{"formula": "MoNiRh2", "sg": "Pmmn", "xc": "r²SCAN", "shear elastic modulus [GPa]": 109, "elastic modulus (E) [GPa]": 290, "ν": 0.33, "volumetric mass density [g/cm^3]": 11.3, "inverse volume compressibility [GPa]": 278, "universal anisotropy index (5G_V/GR + KV/KR − 6)": 0.19}
{"formula": "Zr4Pt", "sg": "I4/m", "xc": "r²SCAN", "formation energy per atom [eV per atom]": -0.4}